According to r2SCAN+D3, BaAl2Si4 [Cmc2_1, no. 36] has a total magnetic moment of 0.00 μB per formula unit.
According to r²SCAN, MgMn4O5 [P3m1, no. 156] has a total spin moment of 0.02 μB per formula unit.
At the r²SCAN level, MgAl2Si6 [Pm, no. 6] shows a net moment m per formula unit of 0.00 Bohr magnetons.
At the GGA-PBEsol level, V3Sb4 [C2/m] shows a magnetic moment of 0.00 μB per formula unit.
According to r2SCAN+rVV10, TaNbO2Cl4 [C2, no. 5] has a total spin moment of 0.00 μB/formula unit.
According to LDA, MnAl2 [P4/mmm, no. 123] (remark: other calculations of this phase find no net moment) has a magnetic moment of 1.15 μB per formula unit.
According to r2SCAN+rVV10, TlAgTiTe3 [P2_1/m, no. 11] has a magnetic moment of 0.00 μB per formula unit.
According to r²SCAN, CoPt [P63/mmc] has a total spin moment of 2.5 μB per formula unit.
According to revTPSS, orthorhombic Na2CrO4 has a total spin moment of 0.00 μB per formula unit.
According to r²SCAN, ScTiCu2 [P4/mmm, no. 123] (remark: other calculations of this phase find no net moment) has a magnetic moment per formula unit of 0.67 μB.
According to r2SCAN+D4, MoTe2 [C2/m, no. 12] has a magnetic moment of 0.00 μB per formula unit.
At the r²SCAN level, Be3B2O6 [R3, no. 146] shows a net magnetic moment of 0.00 μB per formula unit.
At the r2SCAN+rVV10 level, CaNi3O6 [C2/m] shows a net moment m per formula unit of 0.00 Bohr magnetons.
According to GGA-PBE, CsOsSn4 [I4/mcm] has a total spin moment per formula unit of 0.00 μB.
At the r²SCAN level, Fe3Pt8 [C2/m] (remark: another spin order may be lower) shows a net magnetic moment of 12.55 μB per formula unit.
According to OFR2, NiRhF6 [R-3] has a total spin moment of 2.98 μB/formula unit.
According to PBEsol+SOC, CrCo7 [P4/mmm] (remark: doubtful; another spin order may be lower) has a net moment m per formula unit of 7.59 Bohr magnetons.
According to r²SCAN, K4Ga4Sn12Ge7 [P-43n] has a net moment of 0.00 μB/formula unit.
At the r²SCAN level, Sc2CdC [P6_3/mmc, no. 194] shows a net moment per formula unit of 0.7 μB.
At the MS2 level, KBeZn12 [Fm-3c, no. 226] shows a net moment m per formula unit of 0.00 Bohr magnetons.
At the r²SCAN level, Ti3RuO8 [Immm] shows a magnetic moment per formula unit of 0.00 μB.
At the r2SCAN+SOC level, Fe3IrN [Pm-3m, no. 221] shows a magnetic moment per formula unit of 9.07 μB.
According to r2SCAN+U, SrCr2O4 [Pmmn, no. 59] has a magnetic moment of 0.00 μB/formula unit.
According to r²SCAN, In2Ti2O7 [Fd-3m, no. 227] has a net moment of 0.00 μB/formula unit.
At the r²SCAN level, CoGaGe [P4/nmm, no. 129] (remark: the magnetic order is undecided) shows a total magnetization of 0.00 μB per formula unit.
At the r2SCAN+rVV10 level, GeTeS [Cc, no. 9] shows a magnetic moment of 0.00 μB per formula unit.
According to r²SCAN, half-Heusler TiFeSb has a net moment of 1.0 μB/formula unit.
According to r²SCAN, Mn6Ge [C2/m, no. 12] (remark: the magnetic order is undecided) has a net moment of 6.87 μB/formula unit.
At the r2SCANh level, orthorhombic SrSnO3 [Pnma, no. 62] shows a magnetic moment per formula unit of 0.00 μB.
At the r²SCAN level, La15In4Ga [P4/mmm] shows a magnetic moment of 3.65 μB/formula unit.
According to r2SCAN+U, NiGeAsO6 [P-31c] has a magnetic moment of 3.00 μB/formula unit.
According to r2SCAN+rVV10, CsZnBiSb [I4/mmm] has a net magnetic moment of 0.00 μB/formula unit.